compound	space group	system	theory	remark	result
Ti2V3Mn	R-3m	-	GGA-PBEsol	-	C33 262.1 GPa; C44 50.11 GPa; Poisson's ratio from the Hill-averaged bulk and shear moduli 0.373; polycrystalline longitudinal elastic wave velocity vl 6.383 km/s; polycrystalline shear wave velocity 2.874 km/s; Debye temperature (elastic) 402.2 K
Mg2Ir5B2Ge	P4/mbm	P substituting for B, 1 in 8	PET-OMat-S (machine-learned potential)	-	ΔE_sub 0.88 eV
single-layer phosphorene supported on TiN (100)	-	-	r²SCAN+rVV10 with HSE06 band edges	this method failed a lab check: a barrier's change between two contacts, against spectra	n-type Schottky barrier 0.18 eV; p-type Schottky barrier 1.337 eV
tetragonal Ga2FeTi	P4/mmm	-	r²SCAN	-	Ga 4p orbital occupancy per atom 2.4; barycentre of the filled part of the Ga 4p band referenced to the Fermi energy -3.51 eV
hexagonal Sn2In3CoSc3	P-62m	-	r²SCAN	-	total magnetic moment per atom 0.00 μB per atom
Fr2CaBr4	I4/mmm	-	r²SCAN+rVV10	-	shortest Ca–Br distance 2.82 angstrom; shortest Fr–Br distance 3.63 angstrom
tetragonal BiZnCoLa2	P4/mmm	neutral Bi-on-Co antisite defect, 30-atom cell, from the pure elements	GGA-PBEsol	-	energy of formation 3.02 eV
monoclinic ZnP2S6	C2/c	substitutional N on the S site, site 8f at 0.15 0.44 0.58	r²SCAN with HSE06 band edges	further charges may be stable	emission bandwidth at room temperature for electron capture by a center of charge 0 0.46 eV
hexagonal CuScGe	P-62m	-	r²SCAN	-	small-sphere absorption in water over the 400–700 nm range 12 μm²/μm³; small-sphere absorption in water over the 700–1350 nm range 4.3 μm²/μm³
monoclinic YNaAs2O7	C2	-1% uniaxial strain along [100]	GGA-PBEsol	-	volume per atom 14.3 Å3/atom
tetragonal MgKCl3	P4/mbm	hole carriers	HSE06 + SOC	-	maximum power factor per unit relaxation time (PF/τ) at room temperature 17 ×10¹⁰ W/(m K² s); maximum power factor per unit relaxation time (PF/τ) at 600 K 36 ×10¹⁰ W/(m K² s); maximum power factor per unit relaxation time (PF/τ) at 900 K 48 ×10¹⁰ W/(m K² s)
orthorhombic VHfCe2N5	Cmc21	-	r²SCAN	-	Vzz(Hf) 9.73 ×10²¹ V/m²; (Vxx − Vyy)/Vzz at the Hf site 0.79; size of the Hf NMR quadrupolar coupling CQ 793 MHz; highest NQR transition frequency for Hf 159 MHz; Vzz(V) -4.46 ×10²¹ V/m²; (Vxx − Vyy)/Vzz at the V site 0.79